Simulation summary

Q: What does PET-MAD, by classical dynamics give for orthorhombic PbHg₂F₆ in Immm, #71 (element: F, temperature: 800, vacancies: 0)?
A: The log10 of the F tracer diffusivity D* (or its upper limit) from 800 K MD simulations of the pristine crystal with a universal ML force field is -4.84 cm²/s, the log₁₀ σ_ion of F (value or upper limit, 800 K, perfect crystal, uMLIP-MD) is 0.57 S/cm and the Arrhenius activation energy of F diffusivity in the defect-free lattice from MD with a universal interatomic potential is 0.30 eV.